DFT-HSE06 gives O6SrTa2 (C2/m) (with the lattice vectors of CaTa2O6) a computed band-gap energy of 5.8 eV. Measurements on unstrained O6SrTa2 (phase not stated) find a band gap of 4.4 eV (powder).